Calculations on interstitial V in LaV3O9 (space group P21/m) with r2SCAN with HSE06 band edges (remark: further charges may be stable) yield a transition level ε(5+/4+) measured from the VBM of 1.47 eV, a transition level ε(5+/4+) measured down from the CBM of 2.73 eV, a transition level ε(4+/3+) measured from the VBM of 1.85 eV, a transition level ε(4+/3+) measured down from the CBM of 2.35 eV, a transition level ε(3+/2+) measured from the VBM of 2.15 eV and a transition level ε(3+/2+) measured down from the CBM of 2.05 eV.
With DFT-HSE06, we obtain for a S-site vacancy in P2S6SbTl (space group P21) (2a (0.09, 0.7, 0.23)) (remark: further charges may be stable) a transition level ε(2+/0) measured from the VBM of 0.66 eV, a transition level ε(2+/0) measured down from the CBM of 1.97 eV, a transition level ε(0/1−) measured from the VBM of 2.20 eV, a transition level ε(0/1−) measured down from the CBM of 0.44 eV, a transition level ε(1−/2−) measured from the VBM of 2.23 eV and a transition level ε(1−/2−) measured down from the CBM of 0.40 eV.
Calculations on As on Hf's site in NaHf2(AsO4)3 (space group R-3c) with r2SCAN with HSE06 band edges (remark: further charges may be stable) yield a transition level ε(1+/1−) measured from the VBM of 2.83 eV and a transition level ε(1+/1−) measured down from the CBM of 3.36 eV.
Calculations on Br replacing S in Ca2P2S6 (space group P21/c) (4e site (0.38, 0.01, 0.76)) with r2SCAN with HSE06 band edges yield a transition level ε(1+/0) measured from the VBM of 2.22 eV, a transition level ε(1+/0) measured down from the CBM of 2.00 eV, a transition level ε(0/1−) measured from the VBM of 2.29 eV and a transition level ε(0/1−) measured down from the CBM of 1.94 eV.
With DFT-HSE06, we obtain for F replacing S in CdCu2GeS3Te (space group Cm) (2a (0.88, 0, 0.73)) a transition level ε(1+/1−) measured from the VBM of 0.75 eV and a transition level ε(1+/1−) measured down from the CBM of 0.46 eV.
With r2SCAN with HSE06 band edges, we obtain for S replacing F in Ag2F2O6Se2Zr (space group Cmce) (Wyckoff position 8f (0, 0.09, 0.12)) (remark: further charges may be stable) a transition level ε(1+/1−) measured from the VBM of 1.61 eV and a transition level ε(1+/1−) measured down from the CBM of 2.15 eV.
With DFT-HSE06, we obtain for F replacing O in C11H10O3 (space group P21) (2a (0.13, 0.5, 0.02)) a transition level ε(1+/0) measured from the VBM of 0.54 eV and a transition level ε(1+/0) measured down from the CBM of 2.10 eV.
Calculations on Nb on Hf's site in cotunnite HfO2 (space group Pnma) with r2SCAN with HSE06 band edges (remark: further charges may be stable) yield a transition level ε(0/1−) measured from the VBM of 4.08 eV.